{"formula": "monoclinic Zr₄Sr₃BaO₁₂", "sg": "#6", "xc": "r²SCAN", "vibrational entropy (50 K) [J/(mol K)]": 36, "vibrational entropy (100 K) [J/(mol K)]": 130, "vibrational entropy (200 K) [J/(mol K)]": 322, "vibrational entropy (298 K) [J/(mol K)]": 474, "vibrational entropy (600 K) [J/(mol K)]": 786, "vibrational entropy (1000 K) [J/(mol K)]": 1032}
{"formula": "LaMgZnIn2", "sg": "I-4m2", "xc": "r²SCAN", "energy above hull [meV/atom]": 47, "cohesive energy [eV/atom]": 2.82, "states at Fermi level [per eV per atom]": 0.28, "unenhanced Sommerfeld coefficient [mJ/(mol K²)]": 3.25, "density [g/cm³]": 6.15}
{"formula": "cubic InIrRuHf", "sg": "#216", "xc": "r²SCAN", "energy above hull [meV/atom]": 0.0, "cohesive energy [eV/atom]": 6.25, "states at Fermi level [per eV per atom]": 0.08, "unenhanced Sommerfeld coefficient [mJ/(mol K²)]": 0.80, "density [g/cm³]": 14.63, "formation energy with spin-orbit coupling [eV/atom]": -0.702}
{"formula": "orthorhombic Sn₂Hf", "sg": "#70", "xc": "r²SCAN", "energy above hull [meV/atom]": 5, "cohesive energy [eV/atom]": 4.55, "states at Fermi level [per eV per atom]": 0.35, "unenhanced Sommerfeld coefficient [mJ/(mol K²)]": 2.46, "density [g/cm³]": 10.3, "formation energy with spin-orbit coupling [eV/atom]": -0.258}
{"formula": "monoclinic C₇H₇ClCoN₂O₄", "sg": "#15", "xc": "r²SCAN+rVV10", "isochoric heat capacity (50 K) [J/(mol K)]": 51, "isochoric heat capacity (100 K) [J/(mol K)]": 110, "isochoric heat capacity (200 K) [J/(mol K)]": 178, "isochoric heat capacity (298 K) [J/(mol K)]": 235, "isochoric heat capacity (600 K) [J/(mol K)]": 363, "isochoric heat capacity (1000 K) [J/(mol K)]": 444}
{"formula": "Ir3Ga", "sg": "I4/mcm", "xc": "PET-OMAD-S (machine-learned potential)", "lowest optical phonon at the zone centre (negative if imaginary) [cm⁻¹]": 75.60, "mean linear thermal expansion coefficient at 300 K [10⁻⁶/K]": 7.291, "mean Grüneisen parameter at 300 K": 2.248, "heat capacity at constant pressure at 300 K [J/(mol K)]": 96.16, "entropy at 298.15 K [J/(mol K)]": 139.12}
{"formula": "TiCoIr6", "sg": "P4/mmm", "xc": "r²SCAN", "energy above hull [meV/atom]": 53, "cohesive energy [eV/atom]": 6.87, "states at Fermi level [per eV per atom]": 0.76, "unenhanced Sommerfeld coefficient [mJ/(mol K²)]": 14.40, "density [g/cm³]": 18.75, "formation energy with spin-orbit coupling [eV/atom]": -0.353}
{"formula": "La2Mg6Si3", "sg": "P-62m", "xc": "r²SCAN", "energy above hull [meV/atom]": 23, "cohesive energy [eV/atom]": 3.30, "states at Fermi level [per eV per atom]": 0.13, "unenhanced Sommerfeld coefficient [mJ/(mol K²)]": 3.4, "density [g/cm³]": 3.32}
{"formula": "monoclinic BeSiAsP", "sg": "#9", "xc": "r²SCAN", "isochoric heat capacity (50 K) [J/(mol K)]": 10.4, "isochoric heat capacity (100 K) [J/(mol K)]": 30.8, "isochoric heat capacity (200 K) [J/(mol K)]": 61.6, "isochoric heat capacity (298 K) [J/(mol K)]": 78.0, "isochoric heat capacity (600 K) [J/(mol K)]": 93.2, "isochoric heat capacity (1000 K) [J/(mol K)]": 97.2}
{"formula": "non-crystalline (SnO₂)₀.₇₃₄(Ga₂O₃)₀.₁₃₉(Al₂O₃)₀.₁₂₇", "xc": "r²SCAN+rVV10", "remark": "a learned potential made the glass", "vibrational entropy at 300 K [k_B per atom]": 2.18, "zero-point energy [meV/atom]": 73.5}
{"formula": "Mg2Ag4Zn5", "sg": "Fmmm", "xc": "r²SCAN", "energy above hull [meV/atom]": 73, "cohesive energy [eV/atom]": 2.07, "states at Fermi level [per eV per atom]": 0.30, "unenhanced Sommerfeld coefficient [mJ/(mol K²)]": 7.9, "density [g/cm³]": 6.78}
{"formula": "cubic NbZrBa₂O₆", "sg": "#225", "xc": "r²SCAN", "energy above hull [meV/atom]": 19, "cohesive energy [eV/atom]": 6.66, "states at Fermi level [per eV per atom]": 0.23, "unenhanced Sommerfeld coefficient [mJ/(mol K²)]": 5.3, "density [g/cm³]": 6.44}